Computed values

crystal; space group; method; result
Ca2CoAgN; P4/mmm; r2SCAN meta-GGA; "ε1 at 633 nm 0.08; imaginary dielectric function ε2(633 nm) 12"
Ca2Pd5Au12; R-3m; r2SCAN meta-GGA; "ε1 at 633 nm -5.0; imaginary dielectric function ε2(633 nm) 17"
Ir4Zn2SnGe; P4/mmm; r2SCAN meta-GGA; "ε1 at 633 nm -0.30; imaginary dielectric function ε2(633 nm) 13"
ZrNi4Zn3; Pmma, #51; r2SCAN meta-GGA; "ε1 at 633 nm -0.41; imaginary dielectric function ε2(633 nm) 20"
LaAu5Ga2Sn; P4/mmm, #123; r2SCAN meta-GGA; "ε1 at 633 nm -2.5; imaginary dielectric function ε2(633 nm) 18"
FeNi; P-6m2; r2SCAN meta-GGA; "ε1 at 633 nm -7.9; imaginary dielectric function ε2(633 nm) 20"
Pt5TlSi; P4/mmm, #123; r2SCAN meta-GGA; imaginary dielectric function ε2(633 nm) 28
Mg5ZnIn2; P63/mmc, #194; r2SCAN meta-GGA; "ε1 at 633 nm -22; imaginary dielectric function ε2(633 nm) 54"
Sr6In5Al; Cmmm, #65; r2SCAN meta-GGA; "ε1 at 633 nm -8.1; imaginary dielectric function ε2(633 nm) 10"
La2RuPd3Ge4; P-4m2, #115; r2SCAN meta-GGA; "ε1 at 633 nm -3.6; imaginary dielectric function ε2(633 nm) 17"
Y3Ag3SbS8; R-3m, #166; r2SCAN meta-GGA; "ε1 at 633 nm 8.2; imaginary dielectric function ε2(633 nm) 0.31"
Na2Ag3Zn; R-3m, #166; r2SCAN meta-GGA; "ε1 at 633 nm -19; imaginary dielectric function ε2(633 nm) 8.1"
ScAu2Zn2Ga; P-3m1, #164; r2SCAN meta-GGA; "ε1 at 633 nm -12; imaginary dielectric function ε2(633 nm) 21"